Computed values

We ran PBEsol+D3(BJ) on Sr3MgO4 in Pm-3m and found that its unit-cell volume is 121.4 Å³ and its number of formula units Z is 1.

When SiC (carborundum) in P3m1 is calculated with PBEsol, the unit-cell volume (Z = 5) is 103.4 Å³.

We ran PBEsol on LaScPtPdZn4 in Amm2 and found that its unit-cell volume is 285.5 Å³ and its number of atoms in the cell is 16.

We ran PET-OMAD-S+D3(BJ) (machine-learned potential) on Zn2SeTe in R3m and found that its unit-cell volume (hexagonal axes, 12 atoms) is 291.6 Å³ and its volume per atom is 24.30 Å³.